Simulation summary

[diffusion Monte Carlo on cohesion (with LDA's fixed nodes, against r²SCAN)] CsAsF₆ (space group R3̄, rhombohedral): ΔE_coh (DMC − DFT) = 0.06 eV/atom
[diffusion Monte Carlo on cohesion (with LDA's fixed nodes, against r²SCAN)] B₅C₃₆N₅ (space group P1, triclinic): ΔE_coh (DMC − DFT) = 0.00 eV/atom
[diffusion Monte Carlo on cohesion (with LDA's fixed nodes, against r²SCAN+rVV10)] Sb(SO₄)F₃ (space group P2₁2₁2₁, orthorhombic): ΔE_coh (DMC − DFT) = -0.09 eV/atom
[diffusion Monte Carlo on cohesion (with LDA's fixed nodes, against r²SCAN)] AlSb2Se2Cl4 (space group P-1): ΔE_coh (DMC − DFT) = 0.04 eV/atom